Calculated properties

r2SCAN run on BaAu2GeS4 (C2221) finished: vibrational Helmholtz energy A_vib at 50 K = 32 meV/atom, vibrational Helmholtz energy A_vib at 100 K = 26 meV/atom, vibrational Helmholtz energy A_vib at 200 K = 3 meV/atom, vibrational Helmholtz energy A_vib at 298 K = -31 meV/atom, vibrational Helmholtz energy A_vib at 600 K = -176 meV/atom, vibrational Helmholtz energy A_vib at 1000 K = -427 meV/atom
r2SCAN run on LaCu3S3 (P-31m, #162) finished: vibrational Helmholtz energy A_vib at 50 K = 30 meV/atom, vibrational Helmholtz energy A_vib at 100 K = 26 meV/atom, vibrational Helmholtz energy A_vib at 200 K = 6 meV/atom, vibrational Helmholtz energy A_vib at 298 K = -26 meV/atom, vibrational Helmholtz energy A_vib at 600 K = -164 meV/atom, vibrational Helmholtz energy A_vib at 1000 K = -407 meV/atom
r2SCAN run on AgScTe2O8 (Cmmm) finished: vibrational Helmholtz energy A_vib at 50 K = 64 meV/atom, vibrational Helmholtz energy A_vib at 100 K = 63 meV/atom, vibrational Helmholtz energy A_vib at 200 K = 53 meV/atom, vibrational Helmholtz energy A_vib at 298 K = 35 meV/atom, vibrational Helmholtz energy A_vib at 600 K = -54 meV/atom, vibrational Helmholtz energy A_vib at 1000 K = -228 meV/atom
r2SCAN run on SrSnB2S6 (R-3) finished: vibrational Helmholtz energy A_vib at 50 K = 54 meV/atom, vibrational Helmholtz energy A_vib at 100 K = 51 meV/atom, vibrational Helmholtz energy A_vib at 200 K = 35 meV/atom, vibrational Helmholtz energy A_vib at 298 K = 10 meV/atom, vibrational Helmholtz energy A_vib at 600 K = -104 meV/atom, vibrational Helmholtz energy A_vib at 1000 K = -310 meV/atom
r2SCAN run on MgTiTeO6 (P-31c, #163) finished: vibrational Helmholtz energy A_vib at 50 K = 75 meV/atom, vibrational Helmholtz energy A_vib at 100 K = 74 meV/atom, vibrational Helmholtz energy A_vib at 200 K = 68 meV/atom, vibrational Helmholtz energy A_vib at 298 K = 55 meV/atom, vibrational Helmholtz energy A_vib at 600 K = -20 meV/atom, vibrational Helmholtz energy A_vib at 1000 K = -173 meV/atom
r2SCAN+rVV10 run on NaMn(SCN)3·3H2O (P-3, #147) finished: vibrational Helmholtz energy A_vib at 50 K = 147 meV/atom, vibrational Helmholtz energy A_vib at 100 K = 144 meV/atom, vibrational Helmholtz energy A_vib at 200 K = 133 meV/atom, vibrational Helmholtz energy A_vib at 298 K = 116 meV/atom, vibrational Helmholtz energy A_vib at 600 K = 31 meV/atom, vibrational Helmholtz energy A_vib at 1000 K = -127 meV/atom
r2SCAN run on Sr2Sn3O8 (C2/m, #12) finished: vibrational Helmholtz energy A_vib at 50 K = 62 meV/atom, vibrational Helmholtz energy A_vib at 100 K = 61 meV/atom, vibrational Helmholtz energy A_vib at 200 K = 51 meV/atom, vibrational Helmholtz energy A_vib at 298 K = 33 meV/atom, vibrational Helmholtz energy A_vib at 600 K = -57 meV/atom, vibrational Helmholtz energy A_vib at 1000 K = -232 meV/atom
r2SCAN run on AgCu2MnS4 (I-42m, #121) finished: vibrational Helmholtz energy A_vib at 50 K = 34 meV/atom, vibrational Helmholtz energy A_vib at 100 K = 29 meV/atom, vibrational Helmholtz energy A_vib at 200 K = 9 meV/atom, vibrational Helmholtz energy A_vib at 298 K = -22 meV/atom, vibrational Helmholtz energy A_vib at 600 K = -158 meV/atom, vibrational Helmholtz energy A_vib at 1000 K = -397 meV/atom
r2SCAN+rVV10 run on ErSeI (Pmmn, #59) finished: vibrational Helmholtz energy A_vib at 50 K = 19 meV/atom, vibrational Helmholtz energy A_vib at 100 K = 11 meV/atom, vibrational Helmholtz energy A_vib at 200 K = -19 meV/atom, vibrational Helmholtz energy A_vib at 298 K = -60 meV/atom, vibrational Helmholtz energy A_vib at 600 K = -230 meV/atom, vibrational Helmholtz energy A_vib at 1000 K = -517 meV/atom
r2SCAN run on clinosafflorite (CoAs2) finished: vibrational Helmholtz energy A_vib at 50 K = 41 meV/atom, vibrational Helmholtz energy A_vib at 100 K = 39 meV/atom, vibrational Helmholtz energy A_vib at 200 K = 26 meV/atom, vibrational Helmholtz energy A_vib at 298 K = 4 meV/atom, vibrational Helmholtz energy A_vib at 600 K = -107 meV/atom, vibrational Helmholtz energy A_vib at 1000 K = -313 meV/atom
r2SCAN run on Ca3Zn3Te2O12 (Ia-3d, #230) finished: vibrational Helmholtz energy A_vib at 50 K = 67 meV/atom, vibrational Helmholtz energy A_vib at 100 K = 65 meV/atom, vibrational Helmholtz energy A_vib at 200 K = 57 meV/atom, vibrational Helmholtz energy A_vib at 298 K = 41 meV/atom, vibrational Helmholtz energy A_vib at 600 K = -44 meV/atom, vibrational Helmholtz energy A_vib at 1000 K = -212 meV/atom
r2SCAN+U run on MnSc2VO6 (P1, #1) finished: vibrational Helmholtz energy A_vib at 50 K = 67 meV/atom, vibrational Helmholtz energy A_vib at 100 K = 66 meV/atom, vibrational Helmholtz energy A_vib at 200 K = 59 meV/atom, vibrational Helmholtz energy A_vib at 298 K = 45 meV/atom, vibrational Helmholtz energy A_vib at 600 K = -35 meV/atom, vibrational Helmholtz energy A_vib at 1000 K = -197 meV/atom
r2SCAN run on LiEuO2 (Pnma, #62) finished: vibrational Helmholtz energy A_vib at 50 K = 56 meV/atom, vibrational Helmholtz energy A_vib at 100 K = 54 meV/atom, vibrational Helmholtz energy A_vib at 200 K = 44 meV/atom, vibrational Helmholtz energy A_vib at 298 K = 25 meV/atom, vibrational Helmholtz energy A_vib at 600 K = -71 meV/atom, vibrational Helmholtz energy A_vib at 1000 K = -255 meV/atom
r2SCAN+rVV10 run on spinel Ho2CdS4 finished: vibrational Helmholtz energy A_vib at 50 K = 33 meV/atom, vibrational Helmholtz energy A_vib at 100 K = 29 meV/atom, vibrational Helmholtz energy A_vib at 200 K = 9 meV/atom, vibrational Helmholtz energy A_vib at 298 K = -20 meV/atom, vibrational Helmholtz energy A_vib at 600 K = -154 meV/atom, vibrational Helmholtz energy A_vib at 1000 K = -390 meV/atom
r2SCAN run on BaCaF2 (R-3m) finished: vibrational Helmholtz energy A_vib at 50 K = 31 meV/atom, vibrational Helmholtz energy A_vib at 100 K = 27 meV/atom, vibrational Helmholtz energy A_vib at 200 K = 7 meV/atom, vibrational Helmholtz energy A_vib at 298 K = -23 meV/atom, vibrational Helmholtz energy A_vib at 600 K = -160 meV/atom, vibrational Helmholtz energy A_vib at 1000 K = -399 meV/atom
r2SCAN+rVV10 run on SrBr2 (P4/n, #85) finished: vibrational Helmholtz energy A_vib at 50 K = 17 meV/atom, vibrational Helmholtz energy A_vib at 100 K = 9 meV/atom, vibrational Helmholtz energy A_vib at 200 K = -21 meV/atom, vibrational Helmholtz energy A_vib at 298 K = -63 meV/atom, vibrational Helmholtz energy A_vib at 600 K = -236 meV/atom, vibrational Helmholtz energy A_vib at 1000 K = -526 meV/atom
r2SCAN run on LiInGeO4 (Pnma, #62) finished: vibrational Helmholtz energy A_vib at 50 K = 69 meV/atom, vibrational Helmholtz energy A_vib at 100 K = 67 meV/atom, vibrational Helmholtz energy A_vib at 200 K = 59 meV/atom, vibrational Helmholtz energy A_vib at 298 K = 43 meV/atom, vibrational Helmholtz energy A_vib at 600 K = -42 meV/atom, vibrational Helmholtz energy A_vib at 1000 K = -209 meV/atom
r2SCAN run on Hf6Co16Si7 (Fm-3m, #225) finished: vibrational Helmholtz energy A_vib at 50 K = 44 meV/atom, vibrational Helmholtz energy A_vib at 100 K = 42 meV/atom, vibrational Helmholtz energy A_vib at 200 K = 30 meV/atom, vibrational Helmholtz energy A_vib at 298 K = 8 meV/atom, vibrational Helmholtz energy A_vib at 600 K = -100 meV/atom, vibrational Helmholtz energy A_vib at 1000 K = -301 meV/atom
r2SCAN run on TaRh2 (Pnma, #62) finished: vibrational Helmholtz energy A_vib at 50 K = 27 meV/atom, vibrational Helmholtz energy A_vib at 100 K = 23 meV/atom, vibrational Helmholtz energy A_vib at 200 K = 2 meV/atom, vibrational Helmholtz energy A_vib at 298 K = -30 meV/atom, vibrational Helmholtz energy A_vib at 600 K = -172 meV/atom, vibrational Helmholtz energy A_vib at 1000 K = -419 meV/atom
r2SCAN run on wolframite-type GaTaO4 finished: vibrational Helmholtz energy A_vib at 50 K = 72 meV/atom, vibrational Helmholtz energy A_vib at 100 K = 71 meV/atom, vibrational Helmholtz energy A_vib at 200 K = 63 meV/atom, vibrational Helmholtz energy A_vib at 298 K = 49 meV/atom, vibrational Helmholtz energy A_vib at 600 K = -30 meV/atom, vibrational Helmholtz energy A_vib at 1000 K = -190 meV/atom